When Ce2O(CN2)2 (C2/c) is calculated with DFT-r2SCAN, the occupation n_2p per O atom is 4.8, the DOS-weighted average of E − E_VBM over occupied O 2p states is -4.26 eV, the occupation n_2p per N atom is 3.8 and the DOS-weighted average of E − E_VBM over occupied N 2p states is -5.26 eV.

When interstitial H in PtP2S6 (C2) (in the growth that favours it most) is calculated with r2SCAN+rVV10 with HSE06 band edges, the formation energy E_f of the defect with charge +1 for a Fermi level at the top of the valence band is -0.16 eV, the formation energy E_f of the defect with charge 0 for a Fermi level at the top of the valence band is 1.27 eV and the formation energy E_f of the defect with charge -1 for a Fermi level at the top of the valence band is 2.93 eV.

When Ag2MgSnSe4 (I-42m) is calculated with r2SCAN+rVV10, the NN Sn–Se separation is 2.55 Å, the NN Mg–Se separation is 2.59 Å and the NN Ag–Se separation is 2.63 Å.

When Rb2Sr2TeO6 (C2/m) is calculated with r2SCAN shifted to the HSE06 gap, the direct absorption onset at α = 1 μm⁻¹ is 4.68 eV, the calculated absorption onset energy minus bandgap is 0.71 eV, the direct absorption onset at α = 10 μm⁻¹ is 5.25 eV, the direct-transition absorption coefficient α(589 nm) is 0.00 per μm and the photovoltaic efficiency limit of a 0.5 μm film from direct optical transitions is 0.0 %.

When CeRhSe3 (Pnma) is calculated with r2SCAN shifted to the HSE06 gap, the calculated absorption onset energy minus bandgap is 0.18 eV, the direct absorption onset at α = 10 μm⁻¹ is 1.28 eV, the direct-transition absorption coefficient α(589 nm) is 46 per μm and the photovoltaic efficiency limit of a 0.5 μm film from direct optical transitions is 22.0 %.

When copper tungsten selenide (Cu2WSe4) (P-42m) is calculated with r2SCAN+rVV10 shifted to the HSE06 gap, the static refractive index n(0) is 2.76, the clamped-ion dielectric permittivity ε(∞) is 7.60, the optical constant n at 589 nm is 3.20, the zero-frequency electronic birefringence Δn(0) is 0.218, the refractive-index anisotropy at 589 nm is 0.281 and the direct absorption onset at α = 1 μm⁻¹ is 2.25 eV.

We ran r2SCAN+rVV10 on C10H12F6FeN4O6S2 (P-1) and found that its Fe local moment is 3.49 μ_B.

We ran r2SCAN+rVV10 on BiHgCl3 (P-1) and found that its EFG tensor eigenvalue Vzz for Bi is -72.2 ×10²¹ V/m², its EFG asymmetry parameter η at the Bi site is 0.12, its magnitude of CQ(Bi) is 737 MHz and its maximum bismuth nuclear quadrupole resonance (NQR) frequency is 123 MHz.

When Hf2MoO6 (P-1) is calculated with r2SCAN+U, the magnetic moment is 0.22 μB/atom.

We ran DFT-r2SCAN on Nb4Ga2CN (P-3m1) and found that its absorption cross section per particle volume (C_abs/V) for a small sphere immersed in water, 400 to 700 nm is 11 μm²/μm³ and its absorption cross section per particle volume (C_abs/V) for a small sphere immersed in water, 700 to 1350 nm is 4.2 μm²/μm³.

We ran DFT-r2SCAN on Mg5Au2Bi2 (Cmce) and found that its avg. Bader vol. (Mg) is 7.1 Å^3, its avg. Bader vol. (Au) is 37.1 Å^3 and its avg. Bader vol. (Bi) is 48.2 Å^3.

When GaPO3Se (P1) is calculated with DFT-r2SCAN, the bulk modulus B0 is 29 GPa.

When NaBiPaS4 (Imma) is calculated with r2SCAN+rVV10, the formation energy from the elements is -1.28 eV per atom.

We ran r2SCAN+rVV10 on Ba5La3S8 (R-3m) and found that its ρλ along the worst axis is 25.9 ×10⁻¹⁶ Ω m².

When CsTa(PO4)2 (C2/m) is calculated with DFT-r2SCAN, the formation energy from the elements is -2.69 eV per atom.

When RhSbS (P2_13) is calculated with DFT-r2SCAN, the cell volume per atom is 18.7 Å³ per atom.

We ran DFT-r2SCAN on Ba6Au3Bi (P2_1/m) and found that its ħω_p is 1.27 eV, its RMS Fermi velocity is 2.16 ×10⁵ m/s, its ρ·λ is 70.9 ×10⁻¹⁶ Ω m², its minimum unscreened plasma frequency is 1.11 eV, its ωp,max is 1.45 eV and its product of bulk resistivity and mean free path (ρ0λ) along the optimal axis is 56.3 ×10⁻¹⁶ Ω m².

We ran DFT-r2SCAN on Ga2SnO4 (Ama2) and found that its calculated nonpolar reference bandgap is 3.29 eV.

When crystalline Re on amorphous HfSiO4 with 4.5 O/nm² between them is calculated with r2SCAN with HSE06 band edges (remark: a learned potential made the glass; doubtful), the Schottky barrier height for holes is 3.943 eV.

When a vacancy on the arsenic sublattice (VAs) in MgHgSn2As4 (I-4) is calculated with r2SCAN+rVV10 with HSE06 band edges (remark: further charges may be stable), the ε(0/-1) − Ev is 0.45 eV and the Ec − ε(0/-1) is 0.01 eV.

We ran r2SCAN+rVV10 on WSeS/WS2 bilayer and found that its binding energy between the layers is 17.81 meV/Å², its interlayer spacing is 3.409 Å and its interfacial dipole is 0.008 eV.

We ran DFT-r2SCAN on LiHg2GaS4 (I-42m) and found that its electron DOS effective mass is 0.18 m_e, its NC (300 K) is 1.9e+18 cm⁻³, its energy separation to the next conduction band is 2.68 eV, its hole eff. mass is 0.88 m_e, its density of states effective mass of holes is 1.5 m_e and its effective valence band density of states (300 K) is 4.4e+19 cm⁻³.

We ran r2SCAN+rVV10 on amorphous In91Zn9 oxide (remark: a learned potential made the glass; this method failed its lab check; its conductivities tend to be low) and found that its thermal conductivity at 600 K from Allen-Feldman theory is 0.937 W/m·K.

We ran r2SCAN+rVV10 on TlInPaBr6 (P-31c) and found that its electron band mass is 27.00 m_e.